DFT results

Calculations on Bi3MnO6 (No. 36) with r2SCAN+U yield a magnetic moment per atom of 0.40 μB/atom.

With DFT-r2SCAN, we obtain for SiO2 (I-42d) a magnetic moment per atom of 0.00 μB/atom.

With r2SCAN+U, we obtain for YCrTiO5 (No. 55) a magnetic moment per atom of 0.00 μB/atom.

Calculations on NbCoNi14Cu14H16 (No. 75) with DFT-r2SCAN yield a magnetic moment per atom of 0.00 μB/atom.

With DFT-r2SCAN, we obtain for VNiPt2 (No. 123) a magnetic moment per atom of 0.29 μB/atom.

With DFT-r2SCAN, we obtain for ordered AgIn0.5Ga0.5Te1.5Se0.5 (No. 1) a magnetic moment per atom of 0.00 μB/atom.

With DFT-r2SCAN, we obtain for CePdGe (No. 194) a magnetic moment per atom of 0.00 μB/atom.

Calculations on V2W10N13 (P4/mbm) with DFT-r2SCAN yield a magnetic moment per atom of 0.00 μB/atom.

Calculations on MnAgIn2Te4 (No. 121) (-3% biaxial strain parallel to (001)) with DFT-r2SCAN yield a magnetic moment per atom of 0.52 μB/atom.

Calculations on RuCo6 (No. 12) with DFT-r2SCAN yield a magnetic moment per atom of 1.75 μB/atom.

With DFT-r2SCAN, we obtain for Ir2Si2O7 (No. 12) a magnetic moment per atom of 0.00 μB/atom.

Calculations on YC (C2/m) with rev-vdW-DF2 yield a magnetic moment per atom of 0.00 μB/atom.